First-principles data

1. infinite-layer CaCuO2: r2SCAN+rVV10 cell volume V (Z = 1) 45.96 Å³, volume per atom 11.49 Å³
2. Ag2BiAsO6 [C2]: optPBE-vdW unit cell volume 287.4 Å³, number of atoms in the cell 20